DFT results

At the rVV10 level, C4H12CdI2N4S4 (space group #43) shows a unit cell volume of 3295 Å³ and a number of atoms in the cell of 216.

At the r2SCAN+U level, MgMn2PdO6 (space group #65) shows a unit-cell volume of 203.8 Å³ and a number of formula units Z of 2.

At the DFT (r2SCAN) level, KScHf2O6 (space group #38) shows a unit cell volume of 272.5 Å³ and a number of formula units Z of 2.

According to r2SCAN+rVV10, Cs2SnGeI6 (space group #225) has a unit-cell volume of 1739 Å³ and a number of formula units Z of 4.

According to r2SCAN+rVV10, MnFeSnSe3 (space group #2) has a unit-cell volume (12 atoms) of 278.9 Å³.

According to DFT-PBE, GaCr2Se4 (space group #227) has a cell volume (Z = 8) of 1235 Å³.

According to DFT (r2SCAN), PbRh2(SeO3)4 (space group #1) has a unit-cell volume of 267.5 Å³ and a number of formula units Z of 1.

According to r2SCAN+rVV10, BaB2Se6 (space group #64) has a cell volume V (36 atoms) of 892.8 Å³.

At the DFT (r2SCAN) level, Sr2Ni3PdSb4 (space group #115) shows a unit-cell volume (10 atoms) of 212.8 Å³.

At the DFT (r2SCAN) level, Si3GeTa2 (space group #22) shows a volume of the conventional unit cell of 391.8 Å³, a number of formula units Z of 4 and a volume per atom of 16.33 Å³.

At the DFT-PBE level, Sn2CSi (space group #25) (remark: doubtful: it relaxed to a cell whose proportions differ from the given one's by over 8%) shows a volume of the conventional unit cell (Z = 1) of 85.75 Å³.

According to DFT-PBEsol, β-NaFeO2-type lithium gallium selenide has a unit cell volume (16 atoms) of 370.1 Å³.

At the r2SCAN+D4 level, (C2H6O)(Cl2) (space group #15) shows a unit cell volume of 546.0 Å³ and a number of formula units Z of 4.

According to DFT (r2SCAN), zinc silicate-III has a unit cell volume (Z = 4) of 347.5 Å³.

At the DFT (r2SCAN) level, K3Ru2O8 (space group #166) shows a unit cell volume (hexagonal axes, 39 atoms) of 649.7 Å³.

According to hybrid DFT (HSE06), PtSi4P2 (space group #12) has a cell volume of 242.2 Å³ and a number of formula units Z of 2.